Formula  Symmetry  Theory  Result
rhombohedral double perovskite Ba$_2$BiTaO$_6$  -  SevenNet-l3i5 (machine-learned potential)  unit cell volume (hexagonal axes, 30 atoms) 487.2 Å³
TiCoSi  #129  r2SCAN  conventional cell volume (6 atoms) 78.77 Å³